Task: estimate the r2SCAN result for orthorhombic W$_2$Si (space group Fddd).
Answer: bulk modulus 300 GPa

Q: What does r2SCAN give for RbO3 (space group P21)?
A: The bulk modulus is 19 GPa.

Q: What does r2SCAN give for hexagonal SnAuTi$_4$N$_2$ (space group P$\bar{6}$m2)?
A: The bulk modulus is 174 GPa.

Task: estimate the r2SCAN result for trigonal divanadium carbide (V$_2$C) (space group P$\bar{3}$m1).
Answer: bulk modulus 237 GPa

Q: What does r2SCAN give for monoclinic Zn$_3$Pd$_2$Mg$_2$ (space group C2/m)?
A: The bulk modulus is 101 GPa.

Task: estimate the r2SCAN result for orthorhombic MoSc$_2$BiO$_8$ (space group Cmmm).
Answer: bulk modulus 171 GPa

Q: What does r2SCAN give for Rh2PtZn4 (space group I4/mmm)?
A: The bulk modulus is 164 GPa.

Task: estimate the r2SCAN result for orthorhombic Zr$_2$HoNdO$_7$ (space group Imma).
Answer: bulk modulus 178 GPa

Q: What does r2SCAN give for orthorhombic ordered Sr$_{0.5}$Ca$_{0.5}$Sn (space group Pmc2$_1$)?
A: The bulk modulus is 38 GPa.

Task: estimate the r2SCAN result for orthorhombic In$_4$RuNiSr$_2$ (space group Amm2).
Answer: bulk modulus 52 GPa

Q: What does r²SCAN+rVV10 give for rhombohedral In$_2$Hg$_3$S$_6$ (space group R3)?
A: The bulk modulus is 37 GPa.

Task: estimate the r2SCAN result for hexagonal Al$_3$Ag$_2$La (space group P6/mmm).
Answer: bulk modulus 90 GPa

Task: estimate the r2SCAN result for tetragonal Bi$_2$SrLi$_2$ (space group P4/nmm).
Answer: bulk modulus 32 GPa

Task: estimate the r2SCAN result for monoclinic RuMgCa$_2$O$_6$ (space group C2/m).
Answer: bulk modulus 147 GPa

Q: What does PET-OMat-S (machine-learned potential) give for B5PAs2Sb2 (space group Imm2)?
A: The bulk modulus is 116 GPa.

Task: estimate the r²SCAN+rVV10 result for monoclinic Ba$_7$As$_4$O (space group C2/m).
Answer: bulk modulus 30 GPa

Task: estimate the r²SCAN+U result for orthorhombic Cu$_3$Ag$_4$F$_{10}$ (space group Immm).
Answer: bulk modulus 84 GPa

Q: What does Stillinger-Weber (force field) give for orthorhombic ordered HgSe$_{0.5}$S$_{0.25}$Te$_{0.25}$ (space group Amm2)?
A: The bulk modulus is 52 GPa.

Q: What does r2SCAN give for tetragonal AlZn$_2$Ni$_5$ (space group I4/mmm)?
A: The bulk modulus is 185 GPa.

As measured, Mg2Sn (Fm-3m) has a bulk modulus of 41.3 GPa (Voigt average from measured stiffnesses).
Q: What does r2SCAN give for cubic magnesium stannide?
A: The bulk modulus is 46 GPa.

Q: What does r2SCAN give for trigonal Zn$_8$Ag$_3$Mg (space group P3m1)?
A: The bulk modulus is 94 GPa.

Task: estimate the r2SCAN result for tetragonal Fe$_2$SrAsP (space group I4mm).
Answer: bulk modulus 63 GPa

Q: What does r2SCAN give for tetragonal Pd$_5$GeSi (space group P4/mmm)?
A: The bulk modulus is 178 GPa.

Q: What does r2SCAN give for monoclinic Zn$_2$La$_3$Si$_4$ (space group C2/m)?
A: The bulk modulus is 86 GPa.